| formula | symmetry | case | method | remark | formation energy [eV per atom] | lab value |
|---|---|---|---|---|---|---|
| monoclinic InGaO3 | #15 | - | DFT-PBEsol | - | -1.82 | - |
| tetragonal Ca2HFCl2 | #115 | - | RPA@r2SCAN | - | -2.60 | - |
| monoclinic ordered LaBr2.5Cl0.5 | #6 | - | r2SCAN+rVV10 | - | -2.39 | - |
| tetragonal CrAl8 | #139 | - | DFT-HSE06 | doubtful | -0.02 | - |
| tetragonal Ca3AsIBr2 | #123 | - | DFT-HSE06 | - | -1.86 | - |
| tetragonal Fe8Al | #139 | - | DFT-PBEsol | - | -0.07 | - |
| rhombohedral K3NaOsO6 | #167 | - | DFT-r2SCAN | - | -1.58 | - |
| CoP | Pnma | - | HSE06+D3 | - | -0.51 | formation enthalpy -125.5 kJ/mol (rhomb, 298 K) |
| ZnGa2S4 | P-42m | - | DFT-PBEsol | - | -0.75 | - |
| monoclinic Ca2Pd9Ga3 | #15 | - | DFT-r2SCAN | - | -0.70 | - |
| tetragonal NbMo4Cr | #123 | - | DFT-r2SCAN | - | 0.04 | - |
| tetragonal ordered LaIr2In0.5Ga1.5 | #115 | - | DFT-r2SCAN | - | -0.75 | - |
| scheelite-type yttrium arsenate | #88 | - | DFT-r2SCAN | - | -2.61 | - |
| monoclinic RbLiBaCl4 | #11 | - | r2SCAN+rVV10 | - | -2.53 | - |
| hexagonal TaGeSe2 | #187 | - | DFT-HSE06 | - | -0.51 | - |
| hexagonal YAlGa | #187 | - | DFT-PBEsol | doubtful: it relaxed to a cell whose proportions differ from the given one's by over 8% | -0.63 | - |
| tetragonal SmPaO4 | #141 | non-spin-polarized | DFT-r2SCAN | - | -3.98 | - |
| trigonal Cs2Al2Sb2O7 | #164 | - | DFT-r2SCAN | - | -2.33 | - |
| bunsenite (nickel monoxide) | - | - | DFT-r2SCAN | - | -1.19 | formation enthalpy -244 kJ/mol (298 K) |
| trigonal ordered Cd0.875Hg0.125Se0.875Te0.125 | #156 | - | DFT (LDA) | - | -0.47 | - |
| Na2PdIn2O6 | C2/m | - | DFT-r2SCAN | - | -1.50 | - |
| tetragonal SrCoSi | #129 | - | DFT-PBEsol | - | -0.52 | - |
| orthorhombic In2Al2NSb3 | #25 | - | PET-OMat-S (machine-learned potential) | - | 0.01 | - |
| trigonal Sr3Ag2Zn2P4 | #164 | - | vdW-DF-cx | doubtful: it includes the strain energy of another functional's geometry | -0.77 | - |
| monoclinic cadmium metastannate | #12 | - | DFT-r2SCAN | doubtful: it includes the strain energy of another functional's geometry | -1.55 | - |
| monoclinic Pd6Au3Te | #11 | - | DFT-r2SCAN | - | -0.17 | - |
| La2ZrN3 | P-3m1 | - | DFT-r2SCAN | - | -1.63 | - |
| Fe3OF5 | P21 | - | r2SCAN+U | - | -2.35 | - |
| tetragonal Ta3WMo2 | #123 | - | PET-MAD-S 1.6 (machine-learned potential) | - | -0.16 | - |
| monoclinic TiVNb16 | #12 | - | MACE-MPA-0 (machine-learned potential) | - | 0.01 | - |
| Hg6S4SeTe | Cm | - | DFT-PBEsol | - | -0.18 | - |
| Ba2BiInS5 | Cmc21 | - | PET-OMat-S+D3(BJ) (machine-learned potential) | - | -1.40 | - |